[v2-sregTM] InPd3Sr2Ge4 [P-4m2, tetragonal], neutral O interstitial, supercell size: 30 atoms: density of electronic states g(E) within roughly 0.4 eV on either side of the Fermi level = 0.401 states/eV per atom
[r²SCAN] InIr3Ti2 [P4/mmm, tetragonal]: position of the reflectivity dip = 570 nm, reflectance R(λ_dip) = 51 %
[r²SCAN+rVV10] NbCuK2S4 [Fddd, orthorhombic], at 300 kelvin: median phonon MFP for thermal transport = 6.6 nm, median vg of heat-carrying phonons = 2.0 km/s, κ-weighted median phonon relaxation time = 3.0 ps
[HSE] RbMg4Sb3 [P4/mmm], at 4 GPa (remark: without LO-TO splitting): ω_max(Γ) = 300 1/cm
[LDA] In2Ta3Se6 [R32, rhombohedral], (10-11) slab, film thickness 5.0 Å (remark: doubtful: it includes the strain energy of another functional's geometry): specific surface energy = 0.98 J m-2
[r²SCAN] InAuNiZr [F-43m, cubic]: calculated band gap with SOC = 0.00 eV
[r²SCAN+rVV10 shifted to the HSE06 gap] MgNaSbS3 [P21/m, monoclinic]: calculated absorption threshold measured from the band-gap energy = 0.25 eV, threshold energy for direct absorption of 10 per micrometer = 2.75 eV, direct contribution to the absorption coefficient at 589 nm = 0.39 per μm, limiting efficiency of a 0.5-micrometre-thick solar cell based on the direct absorption spectrum = 16.9 %
[r²SCAN] Au6Ag2Pd3 [C2/m, monoclinic]: volume per atom = 16.7 Å³/atom
[r²SCAN] InPrLa2SbAs2 [P4/nmm, tetragonal]: ρ_calc = 6.28 g/cm³, total DOS at the Fermi energy = 0.21 per eV per atom
[r²SCAN+rVV10 with HSE06 band edges] AuLaBaTeSe2 [Cmcm, orthorhombic], Au vacancy: acceptor ionization energy (0/-1) = 0.03 eV, transition level ε(0/-1) measured down from the CBM = 1.74 eV
[r²SCAN] ZnEuSi [P63/mmc, hexagonal], (10-12) slab, terminated by ZnSi over 2 Eu: outward displacement of the outermost Si atoms relative to the slab centre = -0.24 Å, outward displacement of the outermost Zn atoms relative to the slab centre = -0.18 Å
[r²SCAN] Zn9Au2Zr3 [Immm, orthorhombic]: DOS at EF with SOC = 0.41 per eV per atom